* Lu3TlC2 (#194), (0001) face: DFT (r2SCAN) adsorption energy of O by r2SCAN -2.52 eV
* Hf5NiSn3 (#193), (10-10) face: DFT (r2SCAN) adsorption energy of O by r2SCAN -3.30 eV, adsorption energy of C by r2SCAN 1.30 eV, adsorption energy of C less that of O by r2SCAN 4.59 eV